Simulation summary

We ran r2SCAN on Sr2Ru3Si3 in P4/nmm and found that its magnetization M is 0.00 μB/atom. We ran r2SCAN+rVV10 on GdHBr in #166 and found that its exfoliation energy (E_exf) is 14.4 meV/Å^2. We ran r2SCAN+U on ZnFeGe2O6 in C2/c and found that its volumetric mass density is 5.31 g/cc and its energy relative to competing phases is 26 meV atom⁻¹. We ran r2SCAN+rVV10 on Cs2K8U5O20 in #87 and found that its volumetric mass density is 5.46 g/cc, its energy relative to competing phases is 13 meV atom⁻¹ and its cohesive energy is 5.60 eV per atom. When ZrSb in #63 is calculated with r2SCAN, the volumetric mass density is 7.44 g/cc, the cohesive energy is 4.93 eV per atom and the DOS(EF) is 0.63 per eV per atom. When CuZrS2 in P3m1 is calculated with r2SCAN, from the optical spectrum, the plasma frequency of the conduction electrons is 3.70 eV. We ran r2SCAN on CsReO4 in #88 and found that its magnetization M is 0.00 μB/atom. We ran r2SCAN+U on Mn4TiO8 in #12 and found that its volumetric mass density is 4.68 g/cc. We ran r2SCAN on Lu3Rh3As2 in #189 and found that its mean atomic volume is 18.5 A^3/atom. When NiCrO4 in #63 is calculated with r2SCAN, the maximum altermagnetic splitting ΔE_max is 0.16 eV, the avg. altermagnetic splitting ΔE_avg is 0.026 eV and the energy by which the lowest altermagnetic ordering is favored over its best non-AM competitor is 0.2 meV per magnetic atom. When Ru5Ir in #155 is calculated with PBEsol, the basal-plane resistivity scaling figure of merit (ρ0λ) is 5.842 10⁻¹⁶ Ω m², the product of resistivity and electron mean free path along the c direction is 4.330 10⁻¹⁶ Ω m², the Poisson's ratio (Voigt–Reuss–Hill average) is 0.250, the speed of sound (longitudinal, polycrystalline) is 6.681 km/s, the vt (polycrystal) is 3.855 km/s and the Debye temperature (elastic) is 536.1 K. We ran r2SCAN on HfSnO3 in R3m and found that its calculated band gap is 3.18 eV.